First-principles data

Cs$_2$NiP$_2$S$_6$ [P2$_1$/c] was studied in r²SCAN+rVV10, where its Cs root mean square displacement (1D RMSD) at 298 K equals 0.158 Å, its Ni root mean square displacement (1D RMSD) at 298 K equals 0.126 Å, its P root mean square displacement (1D RMSD) at 298 K equals 0.111 Å and its S root mean square displacement (1D RMSD) at 298 K equals 0.133 Å. Within r2SCAN, Mg$_4$ZrN$_4$ [P$\bar{1}$] is found to have a Mg root mean square displacement (1D RMSD) at 298 K of 0.078 Å, a Zr root mean square displacement (1D RMSD) at 298 K of 0.061 Å and a N root mean square displacement (1D RMSD) at 298 K of 0.079 Å. Within r²SCAN+U, ZnScCrO$_4$ [Imma] is found to have a Zn root mean square displacement (1D RMSD) at 298 K of 0.073 Å, a Sc root mean square displacement (1D RMSD) at 298 K of 0.066 Å, a Cr root mean square displacement (1D RMSD) at 298 K of 0.058 Å and an O root mean square displacement (1D RMSD) at 298 K of 0.068 Å. Within r2SCAN, Fe$_{15}$Co [Pm$\bar{3}$m] is found to have a Fe root mean square displacement (1D RMSD) at 298 K of 0.069 Å and a Co root mean square displacement (1D RMSD) at 298 K of 0.066 Å. Within r2SCAN, Be$_2$Sn$_2$AsP$_3$ [C2] is found to have a Be root mean square displacement (1D RMSD) at 298 K of 0.093 Å, a Sn root mean square displacement (1D RMSD) at 298 K of 0.082 Å, an As root mean square displacement (1D RMSD) at 298 K of 0.081 Å and a P root mean square displacement (1D RMSD) at 298 K of 0.081 Å. Within r2SCAN, SrB2C2 [I4/mcm] is found to have a Sr root mean square displacement (1D RMSD) at 298 K of 0.072 Å, a B root mean square displacement (1D RMSD) at 298 K of 0.065 Å and a C root mean square displacement (1D RMSD) at 298 K of 0.071 Å. Within r2SCAN, double perovskite Sr$_2$GdNbO$_6$ is found to have a Sr root mean square displacement (1D RMSD) at 298 K of 0.089 Å, a Gd root mean square displacement (1D RMSD) at 298 K of 0.066 Å, a Nb root mean square displacement (1D RMSD) at 298 K of 0.059 Å and an O root mean square displacement (1D RMSD) at 298 K of 0.094 Å. Within r2SCAN, EuPt$_2$ [Fd$\bar{3}$m] is found to have a Eu root mean square displacement (1D RMSD) at 298 K of 0.088 Å and a Pt root mean square displacement (1D RMSD) at 298 K of 0.077 Å.